With HSE06, we obtain for TiZnGa in P63/mmc a stiffness matrix element C33 of 224.7 GPa, a stiffness matrix element C44 of 90.52 GPa, a Poisson's ratio (Voigt–Reuss–Hill average) of 0.215, a longitudinal wave velocity of the polycrystalline aggregate of 5.937 km s⁻¹, a vt (polycrystal) of 3.576 km s⁻¹ and an elastic Debye temperature θD of 475.5 K.

Calculations on Cu2CdSnTe4 in I-42m (+1.6% strain applied along the [001] axis) with r2SCAN+rVV10 yield an energy relative to the unstrained structure of 0.867 meV atom⁻¹ and a tension-positive uniaxial stress of 0.594 GPa.